First-principles data

Formula & Symmetry & Method & Remark & Result \\
\hline
BaSr8La3O12 & P4/mmm & r²SCAN & - & magnetic moment per formula unit 0.00 μB \\
La$_2$FeAlO$_6$ & #148 & r²SCAN & not the ground state & magnetic moment 5.0 μB/formula unit \\